Calculated properties

- Sr2Au (Fm-3m): r²SCAN density of states within about 0.4 eV of the Fermi level 0.961 states/eV per atom
- Cs3ErLa2Te6 (#12): r2SCAN+rVV10 electron mass (at 3° from the normal to the ab plane) 0.63 m_e, electron mass (across that direction) 0.50 m_e
- Ac2Cs3LaTe6 (#12): r2SCAN shifted to the HSE06 gap + SOC refractive index at 589 nm (perpendicular to the ab plane) 2.47, refractive index at 589 nm (along b) 2.64, refractive index at 589 nm (along a) 2.64
- Ga3Y (#194): r²SCAN unscreened plasma energy of free electrons 4.60 eV, least unscreened plasma energy over polarisations 3.57 eV, lowest plasmon 14.18 eV, plasmonic quality −ε1/ε2 at 633 nm 0.18, sunlight absorbed by an opaque piece 34 %, daylight through a 10 nm film 11 %
- CuGeZr4(100) surface (#124): r²SCAN surface energy 1.98 J/m²
- LiFePuO6 (P42nm): r²SCAN mean electron effective mass 27.00 electron masses
- InAuCuBi (P3m1), neutral Cu vacancy, 36-atom cell: r2SCAN+SOC density of states within about 0.4 eV of the Fermi level 0.357 states/eV per atom
- Tl3SbS3 (R3m), As on S's site: HSE06 transition level above valence band (+2/+1) 0.30 eV, transition level below conduction band (+2/+1) 1.63 eV, transition level above valence band (+1/-1) 0.88 eV, transition level below conduction band (+1/-1) 1.05 eV
- PdPt3 (#194): GGA-PBEsol formation energy 0.03 eV per atom
- Ga2MgPt9 (#123): r²SCAN states at Fermi level with spin-orbit coupling 0.74 per eV per atom
- AsFO4Zr (#12), 600 K: r²SCAN lattice thermal conductivity 2.6 W/(m K), isotopically pure lattice thermal conductivity 2.6 W/(m K), lattice thermal conductivity in 100 nm grains 2.3 W/(m K), lattice thermal diffusivity 0.88 mm²/s, isochoric heat capacity 2.89 MJ/(m³ K), heat capacity weighted anharmonic linewidth percent of frequency 6.5
- ordered In0.4Al0.6As (#119), at p = 1 GPa: EV93 computed band gap 1.52 eV
- C2Mo3 (#12): PET-MAD-S 1.6 (machine-learned potential) volume 11.5 Å³ per atom
- Pt3U (#221): r²SCAN shear modulus 60 GPa, Young's modulus 164 GPa
- zinc-blende BeSe (F-43m): HSE06 computed band gap 3.52 eV [measured: band gap 4.0 eV]
- Bi3LaMn8O20 (#6): r2SCAN+U distance to the next valence band of its spin 0.10 eV
- Ir2ScSi4 (#62): r²SCAN interband ε2 (0.5 eV) 40, interband ε2 (0.75 eV) 25, interband ε2 (1 eV) 22, interband ε2 (1.25 eV) 17, interband ε2 (1.5 eV) 15, interband ε2 (2 eV) 13
- ZrPtAl (P-62m): PBEsol + SOC resistivity at 300 K (a) 190 μΩ cm, resistivity at 300 K (c) 46 μΩ cm
- Ge3SSe2 (#12): r²SCAN field gradient Vzz (S) 0.96 ×10²¹ V/m², field gradient's asymmetry (S) 0.32, quadrupole coupling size (S) 1.61 MHz, highest NQR line (S) 0.817 MHz
- NO3Ti4(210) surface (#221), Ti2ON-terminated, with Ti2O2 beneath: r²SCAN work function 3.16 eV
- Br6PuRb2Sr (#14): r2SCAN+U magnetisation 0.18 T
- Ba2F6Mn (#164): GW (G0W0 from r2SCAN) computed least direct gap 7.89 eV, computed band gap with spin-orbit coupling 7.88 eV, quasiparticle weight at valence top 0.78, quasiparticle weight at conduction bottom 0.86
- Ba2InAlTe5 (Cmc21), at 300 K: r2SCAN+rVV10 lattice thermal conductivity (a) 1.2 W/(m K), lattice thermal conductivity (b) 0.39 W/(m K), lattice thermal conductivity (c) 0.58 W/(m K)
- α-cristobalite O2Si: r²SCAN formation energy -3.02 eV per atom [measured: formation enthalpy -906.9 kJ/mol (α-cristobalite, 298 K)]